Compound	Symmetry	Case	Functional	Remark	Result
Y4MgGe4	#62	-	r2SCAN meta-GGA	-	formation energy from the elements -0.92 eV atom⁻¹
ScFeAl2	#63	spins antiparallel between neighbouring (001) planes	r2SCAN meta-GGA	-	total magnetic moment per atom 0.00 μ_B/atom
SrGe3Cl8	#8	-	r²SCAN+rVV10 shifted to the HSE06 gap	-	E_onset (direct absorption, α = 1/μm) 3.29 eV; calculated absorption edge offset above E_g 0.03 eV; E_onset (direct absorption, α = 10/μm) 3.31 eV; absorption coefficient at 589 nm from direct transitions 0.00 per μm; ideal PCE at 0.5 μm absorber thickness (direct transitions only) 2.3 %
ScMg2Sn3	#65	-	r2SCAN meta-GGA	-	interband contribution to ε_2 at 0.5 eV 100; interband contribution to ε_2 at 0.75 eV 51; interband contribution to ε_2 at 1 eV 40; interband contribution to ε_2 at 1.25 eV 36; interband contribution to ε_2 at 1.5 eV 29; interband contribution to ε_2 at 2 eV 19
Rb2ZrTe3	P21/c	-	r²SCAN+rVV10	-	elastic modulus c46 0.3 GPa
YLaO3	Ia-3	random alloy	HSE06 hybrid DFT	-	calculated energy gap including spin-orbit interaction 5.15 eV; calculated smallest valence-to-conduction band separation at the same k-point 5.33 eV; calculated band gap bowing parameter 0.55 eV
TlPb8O4Br9	#85	-	r²SCAN shifted to the HSE06 gap with spin–orbit coupling	-	n_⊥c (λ = 589 nm) 2.44; n (E ∥ c, λ = 589 nm) 2.40
Mg4Pt2PdAu	#166	-	HSE06 hybrid DFT	-	calculated E_g 0.00 eV
T2-MgAl2C2	#164	H in an interstitial position (H_i)	r²SCAN with HSE06 band edges	-	ε(+1/-1) − E_v 1.82 eV; E_c − ε(+1/-1) 0.67 eV
Hf3CoAl3Ge2	#189	-	r2SCAN meta-GGA	-	interband contribution to ε_2 at 3 eV 19; interband contribution to ε_2 at 5 eV 13
Ba2Ni3	#164	-	HSE06 hybrid DFT	-	bulk modulus B_0 29 GPa
GdNi2GeSi	#107	-	r2SCAN meta-GGA	-	V_zz at the Gd nucleus -1.57 ×10²¹ V/m²; asymmetry parameter of the electric field gradient at Gd 0.00; magnitude of e²qQ/h at the Gd site 48.2 MHz; max. NQR freq. (Gd) 24.1 MHz; V_zz at the Ni nucleus -0.33 ×10²¹ V/m²; asymmetry parameter of the electric field gradient at Ni 0.74
La2Au4ZnGe3	#115	-	r2SCAN meta-GGA	-	optical reflectivity R at 450 nm 51 %; optical reflectivity R at 550 nm 51 %; optical reflectivity R at 633 nm 53 %; optical reflectivity R at 650 nm 53 %
IrGeAs	#14	-	r2SCAN meta-GGA	-	V/N 17.1 Å³/atom
RuIr	I41/amd	(110) surface, 6.7 Å film	DFT-LDA	-	near-Fermi-level density of states (DOS, window half-width ≈ 0.2 eV) 1.429 states/eV per atom
iron trihydride	#221	-	r2SCAN meta-GGA	-	calculated E_g 0.00 eV
monoclinic tantalum trisulfide	-	neutral Ta vacancy (V_Ta), Wyckoff 2e, x = 0.34, y = 0.25, z = 0.04, tantalum-rich growth conditions	r²SCAN+rVV10	-	formation energy of the unrelaxed defect 5.54 eV
LiRh	#187	(0001) slab, terminated by a half-occupied layer of Li, with Rh beneath	r2SCAN meta-GGA	-	workfunction 2.33 eV
Mn3Pd4In	I4/mmm	at 4 GPa	BEEF-vdW	not the ground state; doubtful: it relaxed to a cell whose proportions differ from the given one's by over 8%	total magnetic moment per atom 1.65 μ_B/atom
CaY2ZrO6	R3	Mg on Y's site, site 3a at 0 0 0.22	r²SCAN with HSE06 band edges	-	no. of unpaired e⁻ (charge +2) 1; no. of unpaired e⁻ (charge +1) 0.00; no. of unpaired e⁻ (charge 0) 1; no. of unpaired e⁻ (charge -1) 0.00
BaYP2O8	P-3m1	Cl substituting for O (1-fold site), 1 in 24	DFT (PBEsol)	-	ΔE_sub -0.64 eV
ZnPtO3	R-3	temperature: 300	Boltzmann equation in PET-MAD, on a structure that the potential relaxed and DFT didn't	-	Tr(κ_L)/3 at 300 K (BTE, ML interatomic potential) 9.96 W/mK; lattice contribution to the thermal conductivity at 300 K, maximum over all directions (Boltzmann transport, machine-learnt potential) 11.89 W/mK; phonon thermal conductivity κ_ph in the direction where it is lowest, from the Boltzmann equation with an ML potential at 300 K 6.11 W/mK; ratio of largest to smallest principal lattice thermal conductivity at 300 K from the phonon Boltzmann equation with a machine-learnt potential 1.95; directionally averaged lattice thermal conductivity κ_L of the isotopically pure crystal at 300 K from the phonon BTE with an ML potential 10.09 W/mK; mean frequency-normalised phonon linewidth at 300 K from MLIP-based Boltzmann transport 1.17 %
CdHCl	P21/c	-	r²SCAN with spin–orbit coupling	-	SOC-induced valence-band spin splitting 0.00 meV; valence-band spin-splitting coefficient α 0.00 eV Å; spin-splitting energy ΔE (CB) 0.00 meV; spin-splitting strength α in the conduction band 0.00 eV Å
FeSeS	#31	-	r2SCAN meta-GGA	-	band gap pressure coefficient 6.9 meV/GPa; calculated band gap volume deformation potential -0.95 eV; calculated dE_g^dir/d ln V -1.24 eV; inverse volume compressibility 138 GPa